Computed values

- Mg2HfPd3 (Cmmm, orthorhombic): r²SCAN spectral width of the hyperbolic regime 0.00 eV, mean ε2 over 800–2500 nm (interband only, no Drude term) 31
- TiTa6W5 (Immm): r²SCAN spectral width of the hyperbolic regime 0.00 eV, mean ε2 over 800–2500 nm (interband only, no Drude term) 41
- YScCu2Ga2 (P-3m1, trigonal): r²SCAN spectral width of the hyperbolic regime 0.00 eV, mean ε2 over 800–2500 nm (interband only, no Drude term) 34
- SrNi4Sn2 (I4/mcm, tetragonal): r²SCAN spectral width of the hyperbolic regime 0.00 eV, mean ε2 over 800–2500 nm (interband only, no Drude term) 32
- Sc3Ir4Zn (P4/mmm, tetragonal): r²SCAN spectral width of the hyperbolic regime 0.00 eV, mean ε2 over 800–2500 nm (interband only, no Drude term) 35
- Hf3PdC (Cmcm): r²SCAN spectral width of the hyperbolic regime 0.00 eV, mean ε2 over 800–2500 nm (interband only, no Drude term) 39
- YbPdPb (P-62m): r²SCAN spectral width of the hyperbolic regime 0.00 eV, mean ε2 over 800–2500 nm (interband only, no Drude term) 35
- La2Ag4ZnGa3 (P-4m2, tetragonal): r²SCAN spectral width of the hyperbolic regime 0.00 eV, mean ε2 over 800–2500 nm (interband only, no Drude term) 34
- ScMgRh (Pnma, orthorhombic): r²SCAN spectral width of the hyperbolic regime 0.00 eV, mean ε2 over 800–2500 nm (interband only, no Drude term) 39
- BaAuIn2Al (I4mm, tetragonal): r²SCAN spectral width of the hyperbolic regime 0.00 eV, mean ε2 over 800–2500 nm (interband only, no Drude term) 26
- CaZn2Al6 (P4/mmm, tetragonal): r²SCAN spectral width of the hyperbolic regime 0.00 eV, mean ε2 over 800–2500 nm (interband only, no Drude term) 47
- ScNiPtGa (P-6m2, hexagonal): r²SCAN spectral width of the hyperbolic regime 0.00 eV, mean ε2 over 800–2500 nm (interband only, no Drude term) 34
- Y3Ni4Zn7 (C2/m, monoclinic): r²SCAN spectral width of the hyperbolic regime 0.00 eV, mean ε2 over 800–2500 nm (interband only, no Drude term) 47
- La2IrAuC (P4/mmm, tetragonal): r²SCAN spectral width of the hyperbolic regime 0.00 eV, mean ε2 over 800–2500 nm (interband only, no Drude term) 21
- Y3Mg3PdCuAg (P-6, hexagonal): r²SCAN spectral width of the hyperbolic regime 0.00 eV, mean ε2 over 800–2500 nm (interband only, no Drude term) 40
- Mg5AgGa2 (Pbam, orthorhombic): r²SCAN spectral width of the hyperbolic regime 0.00 eV, mean ε2 over 800–2500 nm (interband only, no Drude term) 63
- Mn2Zn (I4/mmm): r²SCAN spectral width of the hyperbolic regime 0.17 eV, mean ε2 over 800–2500 nm (interband only, no Drude term) 35
- YSc2Fe (P4/mmm, tetragonal): r²SCAN spectral width of the hyperbolic regime 0.00 eV, mean ε2 over 800–2500 nm (interband only, no Drude term) 27
- La2NiAg (P2_1/m, monoclinic): r²SCAN spectral width of the hyperbolic regime 0.00 eV, mean ε2 over 800–2500 nm (interband only, no Drude term) 37
- CaLa2Cu2 (P4/mbm): r²SCAN spectral width of the hyperbolic regime 0.00 eV, mean ε2 over 800–2500 nm (interband only, no Drude term) 40
- SrPtIn4 (Cmcm, orthorhombic): r²SCAN spectral width of the hyperbolic regime 0.00 eV, mean ε2 over 800–2500 nm (interband only, no Drude term) 43
- Cu3Te4 (C2/m, monoclinic): r²SCAN spectral width of the hyperbolic regime 0.00 eV, mean ε2 over 800–2500 nm (interband only, no Drude term) 46
- Pd5AuSn4 (Immm, orthorhombic): r²SCAN spectral width of the hyperbolic regime 0.00 eV, mean ε2 over 800–2500 nm (interband only, no Drude term) 39
- La2RhPt3Zn4 (P-4m2, tetragonal): r²SCAN spectral width of the hyperbolic regime 0.00 eV, mean ε2 over 800–2500 nm (interband only, no Drude term) 36
- Ca2Ag3ZnGa4 (P-4m2, tetragonal): r²SCAN spectral width of the hyperbolic regime 0.00 eV, mean ε2 over 800–2500 nm (interband only, no Drude term) 30
- Mg7Pd (R-3m, rhombohedral): r²SCAN spectral width of the hyperbolic regime 0.00 eV, mean ε2 over 800–2500 nm (interband only, no Drude term) 45
- Ca2LaNi (Amm2, orthorhombic): r²SCAN spectral width of the hyperbolic regime 0.00 eV, mean ε2 over 800–2500 nm (interband only, no Drude term) 34
- SrCo2In9 (P6/mmm, hexagonal): r²SCAN spectral width of the hyperbolic regime 0.00 eV, mean ε2 over 800–2500 nm (interband only, no Drude term) 40
- Ir3Zn5 (Cmmm): r²SCAN spectral width of the hyperbolic regime 0.00 eV, mean ε2 over 800–2500 nm (interband only, no Drude term) 37
- MnNi2Cu (P4/mmm, tetragonal): r²SCAN spectral width of the hyperbolic regime 0.00 eV, mean ε2 over 800–2500 nm (interband only, no Drude term) 23
- CrNiB (C2/m): r²SCAN spectral width of the hyperbolic regime 0.00 eV, mean ε2 over 800–2500 nm (interband only, no Drude term) 46
- Ga3Al2 (Fdd2, orthorhombic): r²SCAN spectral width of the hyperbolic regime 0.00 eV, mean ε2 over 800–2500 nm (interband only, no Drude term) 109